First-principles data

cobalt tin oxide CoSn2O5 (Cmcm) | HSE06 | calculated band gap: 2.28 eV
titanium tantalum germanide Ti4Ta2Ge5 (Ibam) | r2SCAN | calculated band gap: 0.00 eV
magnesium aluminum oxide MgAl4O7 (C2/c) | HSEsol | calculated band gap: 6.15 eV
Sr2AuIn3 intermetallic (Cm) | HSE06 | calculated band gap: 0.00 eV
Ta6CN2 (P-31m) | r2SCAN | calculated band gap: 0.00 eV
silver cobalt fluoride Ag5Co3F12 (P-62m) | HSE06 | calculated band gap: 0.00 eV
MgYAuGa intermetallic (F-43m) | BEEF-vdW | calculated band gap: 0.00 eV
indium oxide In2O3 (Cmc21), (001) plane strained biaxially by -3% | PBEsol | calculated band gap: 1.25 eV; vs experiment: unstrained In2O3 (cubic, Ia-3): band gap = 2.8 eV
Ca3InN (Pm-3m) | r2SCAN+D3(BJ) | calculated band gap: 0.00 eV
MgZrF6 (P4/mmm), +0.8% biaxial strain in the (001) plane | PBE0 | calculated band gap: 2.59 eV
FeSb3O6 (Cmc21) | r2SCAN+U | calculated band gap: 2.00 eV
ZrP2Se6 (P42/m) | HSE06 | calculated band gap: 1.74 eV
monoclinic GaTe (C2/m), geometry optimized at the r²SCAN+rVV10 level | G0W0@HSE06 | calculated band gap: 2.05 eV; vs experiment: band gap = 1.8 eV (layered, 0 K)
A15 Ta3Au, uniaxial [001] strain of +0.5% | HSE06 | calculated band gap: 0.00 eV; vs experiment: unstrained Ta3Au (A15, Pm-3n): band gap = 0 eV (a metal, no gap)
SrRuIrGa2 intermetallic (I-4m2), (100) surface, slab thickness = 10.6 Å | HSE06 | calculated band gap: 0.00 eV
MgZrZn2 intermetallic, slab cut parallel to the (110) plane, thickness of about 12 Å, with substitution of the outermost Mg by Hf | SOGGA | calculated band gap: 0.00 eV
Ag3GaBr2F6 (C2/m) | HSE06 | calculated band gap: 0.00 eV
LiC5H3O4N2·H2O (P1) | HSE06 | calculated band gap: 4.19 eV
molybdenum niobium chromium nitride MoNb3CrN5 (Imm2) | PBEsol | calculated band gap: 0.00 eV
calcium beryllium selenide CaBe15Se16 (P-3m1) | HSE06 | calculated band gap: 2.05 eV
niobium telluride Nb2Te5 (Pnma) | r2SCAN+rVV10 | calculated band gap: 0.00 eV
thallium iron hafnium sulfide TlFeHfS3 (Cmcm) | HSE06 | calculated band gap: 0.00 eV
cubic Tb2O3 | HSE06 (remark: 4f levels left out) | calculated band gap: 5.43 eV; vs experiment: band gap = 3.7 eV
barium ruthenium oxide Ba3Ru2O7 (I4/mmm) | HSE06 | calculated band gap: 0.00 eV
Ti3GeO8 (P-4m2) | HSE06 | calculated band gap: 3.59 eV
zirconium niobium nitride ZrNb3N4 (I4/mmm) | HSE06 | calculated band gap: 0.00 eV
VCrPt2 intermetallic (P4/mmm) | PBEsol+DMFT | calculated band gap: 0.00 eV
VNi intermetallic (P2/m) | HSE06 | calculated band gap: 0.00 eV
CmO2 (Fm-3m), (111) plane strained biaxially by -0.5% | PBEsol+SOC (remark: doubtful) | calculated band gap: 0.00 eV
cadmium arsenide CdAs2 (I4122) | HSE06 | calculated band gap: 0.98 eV; vs experiment: band gap = 1.0 eV (tetragonal)
indium zinc tin nitride In2ZnSnN4 (Pm) | LDA (VWN) | calculated band gap: 0.00 eV
NOF (P212121), at 4.5 GPa | GW (G0W0@LDA) (remark: doubtful: the cells may differ in a second way, such as a distortion that only some of them made, so their differences needn't come from the stated change) | calculated band gap: 4.89 eV